DFT results

DFT (LDA) run on FeTaF6 in Fm-3m, No. 225 (remark: another spin order may be lower) finished: net magnetic moment = 3.00 μB per formula unit
revTPSS run on miassite (Rh17S15) finished: net moment = 0.00 μB/formula unit
r2SCAN+U+rVV10 run on cubic RbMnCl3 finished: net moment per formula unit = 0.00 μB
DFT (r2SCAN) run on RbTiSe2 in C2/c, No. 15 (remark: other calculations of this phase find no net moment) finished: net magnetic moment = 1.0 μB/formula unit
optB86b-vdW run on Ti2CTe2 in R-3m, No. 166 finished: total magnetic moment per formula unit = 0.00 μ_B
r2SCAN+rVV10 run on Li2Ba6Cd2S9 in P-3m1 finished: net moment = 0.00 μB/formula unit
DFT (r2SCAN) run on Li7RhPbSi in Amm2, No. 38 finished: net moment = 0.00 μB/formula unit
r2SCAN+rVV10 run on GdSc23PTe12S23 in Pm finished: total magnetic moment per formula unit = 0.00 μB
DFT (r2SCAN) run on CaRh6P4 in P-6m2 finished: net moment per formula unit = 0.00 μB
hybrid DFT (HSE06) run on VPd2NiGe2 in P-4m2, No. 115 (remark: another spin order may be lower) finished: net magnetic moment = 3.38 μB per formula unit
HSE06+D3 run on Mo2CCl2 in P-3m1 finished: magnetic moment = 0.00 μB per formula unit
r2SCAN+rVV10 run on BaSr3Si2 in Pmn2_1, No. 31 finished: magnetic moment = 0.00 μB/formula unit
rev-vdW-DF2 run on Na3HO in R3c, No. 161 finished: total magnetic moment per formula unit = 0.00 μB
DFT (r2SCAN) run on ZrMoC2 in R-3m, No. 166 finished: magnetic moment = 0.00 μB per formula unit
DFT (r2SCAN) run on Pr2FeCrO6 in P21/c (remark: 4f moments left out) finished: total spin moment = 2.0 μB/formula unit
DFT (r2SCAN) run on PdSi2 in Fm-3m, No. 225 finished: total magnetic moment per formula unit = 0.00 μ_B